Simulation summary

- SnSeTe [C2/m]: optB88-vdW cell volume (Z = 4) 360.5 Å³
- SnTi3CGe3 [Cm]: SevenNet-0 (machine-learned potential) (remark: doubtful: it relaxed to a cell whose proportions differ from the given one's by over 8%) cell volume (Z = 2) 264.9 Å³
- zincblende ScN: PET-OMat-S+D3(BJ) (machine-learned potential) cell volume (8 atoms) 114.6 Å³
- PbInSeI [P21/m]: r2SCAN+rVV10 cell volume (8 atoms) 260.1 Å³
- YGG (Ga5Y3O12): vdW-DF-cx cell volume 1858 Å³, number of formula units Z 8
- Cu2AlPt [No. 119]: MACE-MPA-0 (machine-learned potential) cell volume 106.5 Å³, number of atoms in the cell 8
- ZnLiNaTe2 [No. 10]: r2SCAN+rVV10 cell volume 258.3 Å³, number of atoms in the cell 10
- YPd5Ga2 [Immm]: DFT-r2SCAN cell volume 272.5 Å³, number of formula units Z 2, volume per atom 17.03 Å³